DFT (r2SCAN) gives Hf₂NiRuSb₂ (space group I4̄2d, #122) (T = 600 K) a phonon frequency below which 50% of the heat is carried of 61 cm-1 and a phonon frequency below which 90% of the heat is carried of 144 cm-1. DFT (r2SCAN) gives AlCu₂Zr₂ (space group Cmmm, #65) a hyperbolic bandwidth of 0.00 eV and an absorptive part ε2 of the interband dielectric function averaged from 800 to 2500 nm of 41. DFT (r2SCAN) predicts that Ca2Nb2O6F (space group I4122) has a D_calc of 4.47 g/cm^3, an energy relative to competing phases of 62 meV atom⁻¹, an E_coh of 6.40 eV per atom and a density of states at the Fermi level of 0.23 per eV per atom. r2SCAN with HSE06 band edges gives interstitial H in AgCd2GaS4 (space group Pmn21) (in the growth that favours it most) a defect formation energy at mid-gap of 1.13 eV. r2SCAN+rVV10 predicts that C₁₁H₁₁BrS₃Si (space group P1̄, #2) has an electron density-of-states effective mass of 2.2 m_0, an effective density of states in the conduction band at room temperature of 7.9e+19 cm⁻³, a gap to the next-higher conduction band of 0.06 eV, a hole effective mass of 11 m_0, a valence-band density-of-states effective mass of 11 m_0 and a Nv at room temperature of 9.5e+20 cm⁻³. DFT (r2SCAN) gives Ni3Nb7O20 (space group Cmmm) an average volume per atom of 11.3 Å^3/atom. DFT (r2SCAN) gives CaFeLaY₂ (space group P4/mmm, #123) a Fe 3d electron count per atom (filled states) of 7.0 and an occupied Fe 3d band center relative to the Fermi level of -1.66 eV. DFT (r2SCAN) gives Be₂Ni₄SiZn₂ (space group I4mm, #107) a B0 of 173 GPa.